First-principles data

Within PBEsol, MgAgSn [P63/mmc] is found to have a conventional cell volume (Z = 2) of 125.1 Å³.
Within PBEsol, CdPt5Pd2 [I4/mmm] is found to have a unit cell volume (16 atoms) of 243.9 Å³.
Within PBEsol, B5P2As2Sb [R3m, no. 160] is found to have a volume of the conventional unit cell (hexagonal axes) of 406.6 Å³ and a number of formula units Z of 3.
Sc3Pt2Al [Immm, no. 71] was studied in HSE06, where its volume of the conventional unit cell equals 227.6 Å³ and its number of formula units Z equals 2.
Within r2SCAN, Sr2ZnSbO6 [Fm-3m, no. 225] is found to have a unit cell volume of 508.0 Å³ and a number of atoms in the cell of 40.
Within r2SCAN, Au3Ga2 [P4_132, no. 213] is found to have a unit cell volume (Z = 4) of 343.4 Å³ and a volume per atom of 17.17 Å³.
Within SOGGA, Y4Au2ZnGa [R-3m, no. 166] is found to have a unit cell volume (hexagonal axes, 24 atoms) of 531.5 Å³.
Within PBEsol, InAl4N5 [I-4, no. 82] is found to have a conventional cell volume of 226.3 Å³ and a number of formula units Z of 2.